Calculated properties

Within HSE06, rhombohedral WC<sub>2</sub> (space group R-3m) is found to have a volume of the conventional unit cell (hexagonal axes, Z = 3) of 75.67 Å³ and a volume per atom of 8.408 Å³.